Simulation summary

r²SCAN+U+rVV10 run on VSbO4Se [P21] finished: crystallographic density Dx = 5.35 g/cm^3, signed distance to the hull of all other phases (positive above) = 55 meV/atom